Simulation summary

At the HSE level, a lanthanum monovacancy (V$_{\mathrm{La}}$) in La$_3$ONS$_2$ (C2/m) (site 4i at 0.2 0 0.67) shows an ε(2+/3+) − E$_v$ of 0.58 eV, an E$_c$ − ε(2+/3+) of 2.35 eV, an ε(+/2+) − E$_v$ of 0.88 eV, an E$_c$ − ε(+/2+) of 2.05 eV, an ε(0/+) − E$_v$ of 1.22 eV and an E$_c$ − ε(0/+) of 1.71 eV. According to r2SCAN with HSE06 band edges, a lithium atom occupying a cadmium lattice site (Li$_{\mathrm{Cd}}$) in wurtzite-stannite Cu$_2$CdGeS$_4$ has an ε(-/0) − E$_v$ of 0.09 eV and an E$_c$ − ε(-/0) of 1.59 eV. According to r2SCAN with HSE06 band edges, a sulfur atom occupying an oxygen lattice site (S$_{\mathrm{O}}$) in Hg$_2$P$_2$O$_7$·2H$_2$O (P$\bar{1}$) (site 2i at 0.16 0.76 0.02) (remark: further charges may be stable) has an ε(0/+) − E$_v$ of 0.88 eV and an E$_c$ − ε(0/+) of 2.89 eV. At the r2SCAN with HSE06 band edges level, a hydrogen interstitial (H$_{\mathrm{i}}$) in Ba$_2$HfTiO$_6$ (P4mm) (remark: further charges may be stable) shows an ε(0/+) − E$_v$ of 3.46 eV and an E$_c$ − ε(0/+) of 0.59 eV.